CGa<sub>2</sub> [P6<sub>3</sub>/mmc] / PBEsol+D3(BJ) / volume of the conventional unit cell (6 atoms) 81.51 Å³ / volume per atom 13.58 Å³
Be<sub>2</sub>CaSb<sub>2</sub> [P-3m1] / r²SCAN+rVV10 / unit-cell volume (Z = 1) 109.7 Å³ / volume per atom 21.94 Å³
MoNiO<sub>6</sub>V<sub>2</sub> [R3] / MACE-MPA-0 (machine-learned potential) (remark: not the ground state; doubtful: it relaxed to a cell whose proportions differ from the given one's by over 8%) / unit-cell volume (hexagonal axes, 30 atoms) 330.1 Å³
Pd<sub>2</sub>Ta [Immm] / PET-MAD-S 1.6 (machine-learned potential) (remark: doubtful: it relaxed to a cell whose proportions differ from the given one's by over 8%) / unit-cell volume 93.78 Å³ / number of atoms in the cell 6
Al<sub>2</sub>GaIn [P4/mmm] / DFT-PBEsol / unit cell volume 75.64 Å³ / number of formula units Z 1
Cu3Au-type Cu<sub>3</sub>Pt / DFT-PBEsol / volume of the unit cell (4 atoms) 49.41 Å³
LiI3 [P-62c] / r²SCAN+D4 / unit-cell volume 304.4 Å³ / number of atoms in the cell 8
barium monosulfide [P6<sub>3</sub>/mmc] / DFT (r2SCAN) / unit cell volume (4 atoms) 130.3 Å³
GeNiPdSi [Pmn2<sub>1</sub>] / MACE-MPA-0 (machine-learned potential) / unit cell volume 114.2 Å³ / number of formula units Z 2
CInZr<sub>3</sub> [Pm-3m] / DFT-PBEsol / conventional cell volume (Z = 1) 92.70 Å³
AsP<sub>2</sub>RbZn<sub>4</sub> [P4/mmm] / r²SCAN+SOC / cell volume (Z = 1) 170.4 Å³
ordered Ga<sub>0.5</sub>Al<sub>0.5</sub>N [R-3m] / PET-OMAD-S (machine-learned potential) / cell volume V (hexagonal axes, 12 atoms) 106.2 Å³ / volume per atom 8.853 Å³
KBrF6 [R-3m] / DFT-PBEsol / unit cell volume (hexagonal axes) 376.8 Å³ / number of atoms in the cell 24 / volume per atom 15.70 Å³
AISe [P3m1] / MACE-MPA-0 (machine-learned potential) / conventional cell volume 117.1 Å³ / number of formula units Z 1
C<sub>4</sub>GeHfTi<sub>2</sub> [P3m1] / DFT-PBEsol / conventional cell volume 106.0 Å³ / number of formula units Z 1 / volume per atom 13.25 Å³
Al<sub>2</sub>NbTa [Cmmm] / DFT-PBEsol / cell volume V 131.2 Å³ / number of formula units Z 2